According to LDA, RuPdGe2 in P4/mmm has a cell volume of 56.52 Å³, a number of formula units Z of 1 and a volume per atom of 14.13 Å³.
At the r2SCAN+D3(BJ) level, rhombohedral antimony telluride shows a cell volume (hexagonal axes) of 490.6 Å³, a number of formula units Z of 3 and a volume per atom of 32.70 Å³.